{"formula": "monoclinic Al3GaN4", "sg": "Cm", "case": "conduction electrons", "xc": "PBEsol on HSE06 bands", "density of states mass of all valleys at 300 K [m_e]": 0.28, "effective density of states at 300 K [×10¹⁹ per cm³]": 0.38, "modelled Seebeck coefficient at 1e18 per cm3 at 300 K [μV/K]": -300, "modelled highest power factor at 300 K [μW/(cm K²)]": 19, "electronic permittivity": 4.30, "static permittivity": 8.4}
{"formula": "orthorhombic beryllium silicon nitride", "sg": "Pna21", "case": "conduction electrons", "xc": "PBEsol on HSE06 bands", "density of states mass of all valleys at 300 K [m_e]": 0.76, "effective density of states at 300 K [×10¹⁹ per cm³]": 1.7, "modelled Seebeck coefficient at 1e18 per cm3 at 300 K [μV/K]": -410, "modelled highest power factor at 300 K [μW/(cm K²)]": 47, "electronic permittivity": 4.10, "static permittivity": 8.3}